DFT results

compound & space group & system & method & result \\
\hline
SrAg$_6$As$_2$ & P4/mmm & at 3 GPa & DFT (r2SCAN) & mean density of states in a window of roughly ±0.2 eV centred on E$_F$ 0.317 states/eV per atom \\
In$_4$BiS$_3$ & I4/mmm & at 3 GPa & DFT (PBEsol) & mean density of states in a window of roughly ±0.2 eV centred on E$_F$ 0.353 states/eV per atom \\
ordered Ta$_{0.75}$Nb$_{0.25}$ & Cmcm & [001]–[100] shear strain: +3.38% & hybrid DFT (HSE06) & mean density of states in a window of roughly ±0.2 eV centred on E$_F$ 1.055 states/eV per atom \\
MgPtIn & - & (110) slab, with a thickness of about 11 Å & DFT (r2SCAN) & mean density of states in a window of roughly ±0.2 eV centred on E$_F$ 0.470 states/eV per atom \\
LaReIn5 & P4/mmm & - & SCAN+rVV10 & mean density of states in a window of roughly ±0.2 eV centred on E$_F$ 0.467 states/eV per atom \\
YCu$_4$Zn$_2$ & I4/mmm & +1.5% equibiaxial strain in (001) & DFT (PBEsol) & mean density of states in a window of roughly ±0.2 eV centred on E$_F$ 0.461 states/eV per atom; strain energy per atom 4.635 meV per atom; mean in-plane stress σ$_∥$ (positive = tensile) 3.417 GPa \\
Fe2Si & P-3m1 & +2.25% shear strain between [0001] and [11-20] & HSE12s & mean density of states in a window of roughly ±0.2 eV centred on E$_F$ 0.300 states/eV per atom; spin polarization near E$_F$ -21.05 %; maximum atom-resolved spin moment 3.300 μB; strain energy per atom -25.32 meV per atom; shearing stress 0.041 GPa \\
tin monotelluride (SnTe) & Cmcm & - & DFT (LDA) & mean density of states in a window of roughly ±0.2 eV centred on E$_F$ 0.197 states/eV per atom; average electron speed at the Fermi level 5.920 10⁵ m/s \\